First-principles data

GGA-PBEsol gives HfMn2Nb (P4/mmm, tetragonal) a density of states within about 0.4 eV of the Fermi energy of 0.830 states/eV per atom, a spin polarisation of the electronic states near the Fermi level of -18.67 % and a largest local magnetic moment (spin contribution) of 0.307 Bohr magnetons.
r2SCAN meta-GGA gives AlCuIrMg3Y3 (P-6, hexagonal) an imaginary dielectric function ε2 (interband only) at 0.5 eV of 88, an imaginary dielectric function ε2 (interband only) at 0.75 eV of 62, an imaginary dielectric function ε2 (interband only) at 1 eV of 28, an imaginary dielectric function ε2 (interband only) at 1.25 eV of 26, an imaginary dielectric function ε2 (interband only) at 1.5 eV of 25 and an imaginary dielectric function ε2 (interband only) at 2 eV of 19.
r²SCAN+rVV10 predicts that C20H14ClNO4 (P-1, triclinic) has an electron effective mass at 10° from the a axis of 9.6 mₑ and an electron effective mass at 10° from the normal to the ac plane of 22 mₑ.
PET-OMat-S (machine-learned potential) predicts that Li4Pt5 (I4/mmm, tetragonal) has a G_Hill of 46.77 GPa, an E_Hill of 123.1 GPa, a c11 of 151.7 GPa, a c12 of 72.61 GPa, a c13 of 98.73 GPa and a c33 of 177.3 GPa.
r2SCAN meta-GGA gives the (120) surface of Ta4Rh5Sb5 (I-4) (ending in Ta4Rh5Sb5 over Ta4Rh5Sb5, from the bulk band edges) a VBM depth below vacuum of 4.86 eV.
r2SCAN meta-GGA gives Nd2O6W (P212121, orthorhombic) an ε(0) of 18.1.
r2SCAN meta-GGA gives MnNiRhTa (I-4m2, tetragonal) (remark: not the ground state) an E_f of -0.36 eV/atom.
GGA-PBEsol gives AgAu3Zn4 (R-3m, rhombohedral) ([0001]–[11-20] shear strain: +3.38%) a density of states within about 0.2 eV of the Fermi energy of 0.236 states/eV per atom, a strain energy of 1.038 meV/atom and a shearing stress of 0.693 GPa.
r²SCAN+rVV10 gives CsCu2Cl3 (Cmcm) a nearest-neighbour Cu–Cl distance of 2.27 Å and a nearest-neighbour Cs–Cl distance of 3.45 Å.
r²SCAN+rVV10 shifted to the HSE06 gap gives C10H11N3O3 (Cc, monoclinic) an index of refraction at 4° to the a-axis for a wavelength of 589 nm of 1.68, a refractive index n for 589 nm light polarised almost normal to the a–b plane of 1.96 and a refractive index nb at 589 nm of 2.26.
r²SCAN+rVV10 gives Pm-3m YMg(100) on a R-3m B6O(10-11) substrate, fit 2 (remark: this method failed a lab check: work of separation) an ideal work of separation (W_sep) of 4.04 J m-2.
r2SCAN meta-GGA gives AlPt5Sc2 (Pbam, orthorhombic) a magnitude of CQ(Al) of 5.28 MHz and a frequency of the uppermost Al NQR line of 1.42 MHz.
r2SCAN meta-GGA predicts that Al4CuLi (I4/mmm, tetragonal) has an E_f of -0.12 eV/atom.
r²SCAN with HSE06 band edges predicts that the lithium vacancy (V_Li) in LiMoO4Rb (Cc, monoclinic) (growth conditions most conducive to defect formation) has an E_form at the VBM (q = +1) of 1.55 eV, an E_form at the VBM (q = 0) of 2.23 eV and an E_form at the VBM (q = -1) of 3.94 eV.
r2SCAN meta-GGA predicts that Co4MnSe8 (F-43m) has a shear modulus of 30.2 GPa, a Young's modulus E of 78.8 GPa, a transverse contraction ratio of 0.30, a volumetric mass density of 6.07 g/cm^3, a K of 67.3 GPa and an elastic anisotropy index Aᵁ of 0.22.
r2SCAN meta-GGA predicts that Rh4Sb3Sr2Zr (P-4m2, tetragonal) has a zirconium 4d occupation number per atom of 3.0, an occupied Zr 4d band center relative to the Fermi level of -2.50 eV, a rhodium 4d occupation number per atom of 8.6, an occupied Rh 4d band center relative to the Fermi level of -2.63 eV, an antimony 5s occupation number per atom of 1.6 and an occupied Sb 5s band center relative to the Fermi level of -10.27 eV.
r2SCAN meta-GGA predicts that the (101) facet of BaCe2FeS5 (I4/mcm, tetragonal) (top layer half a layer of S, then S, Ce and S, from the bulk band edges) has a conduction band minimum below the vacuum level of 4.34 eV.
PBEsol+D3(BJ) predicts that MgO8P4 (P-1, triclinic) (remark: doubtful: it includes the strain energy of another functional's geometry) has an E_f of -1.54 eV/atom.
r2SCAN meta-GGA predicts that IrSbP (P21/c) has a calculated min. direct gap (incl. SOC) of 1.07 eV.
r²SCAN+rVV10 predicts that NH4BeF3 (P21/c) has a me* at 11° from the ab-plane normal of 0.57 mₑ, an electron effective mass at 11° from the a axis of 0.63 mₑ and an effective mass of electrons along the crystallographic b axis of 0.65 mₑ.
r2SCAN meta-GGA gives Cu5LaSi (P3, trigonal) a volumetric mass density of 7.23 g/cm^3, a decomposition energy ΔEd (compound minus competing phases) of 34 meV/atom, a cohesive energy per atom of 4.27 eV/atom and an electronic density of states at the Fermi level N(EF) of 0.26 per eV per atom.
r2SCAN meta-GGA predicts that CaRu3Ta2 (P4/mmm, tetragonal) has a wavelength at the reflectance minimum of 440 nm and a minimum reflectance of the dip of 49 %.
HSE06 hybrid DFT gives BiHf7Zr8O32 (Cmm2) a calculated energy band gap of 2.18 eV.
r²SCAN, against HSE06's band edges gives Tl on Mg's site in Mg2GeS4 (Pnma) a position of the defect's donor level below E_CBM of 1.66 eV, an acceptor transition level relative to the valence band maximum of 2.24 eV and a depth of the defect's deepest level from the nearer band edge of 1.66 eV.
r²SCAN with HSE06 band edges predicts that a zirconium interstitial (Zr_i) in HfO4Zr (Cmmm, orthorhombic) (growth conditions most conducive to defect formation) (remark: further charges may be stable) has an E_form at the VBM (q = -2) of 13.18 eV, an E_form at the VBM (q = -3) of 18.17 eV and an E_form at the VBM (q = -4) of 23.15 eV.
r²SCAN+rVV10 gives Rb2PtBr4 (I4/mmm) a formation energy relative to the convex hull of 48 meV/atom, a cohesive energy per atom of 3.24 eV/atom, a volumetric mass density of 4.54 g/cm^3 and a formation energy E_f calculated with spin–orbit coupling (SOC) of -1.268 eV/atom.
r²SCAN+rVV10 predicts that C26H36N2O4 (P-1, triclinic) has a me* (15° from [01−1]) of 10 mₑ, an electron effective mass at 8° from the a axis of 45 mₑ and a me* (26° from [011]) of 48 mₑ.
r²SCAN+U shifted to the HSE06 gap gives Zn2MnV3O8 (C2/m) a calculated onset energy in excess of the band gap Eg of 0.02 eV, an absorption threshold for vertical transitions at α = 10 μm⁻¹ of 2.45 eV, an α at 589 nm (direct transitions only) of 7.1 per μm and an ideal solar cell efficiency for a 0.5 μm thick absorber with direct absorption only of 22.3 %.
r2SCAN meta-GGA predicts that CaCuGaGe2 (I-4m2, tetragonal) has a R at λ = 450 nm of 57 %, a R at λ = 550 nm of 57 %, a R at λ = 633 nm of 49 % and a R at λ = 650 nm of 49 %.
r²SCAN+U gives Cr4V2O9 (P-3c1) (at 600 K) a κL along a of 9.0 W m-1 K-1, a b-axis lattice thermal conductivity of 9.0 W m-1 K-1 and a lattice thermal conductivity along [001] of 9.1 W m-1 K-1.
M06-SX predicts that Mg2O3Zn (P4/nmm, tetragonal) has a calculated Eg^dir of 5.374 eV.
r²SCAN+U+rVV10 predicts that Cl8Li3Tl3V (R-3m, rhombohedral) has a formation energy relative to the convex hull of 51 meV/atom, a volumetric mass density of 4.50 g/cm^3 and a formation energy E_f calculated with spin–orbit coupling (SOC) of -1.536 eV/atom.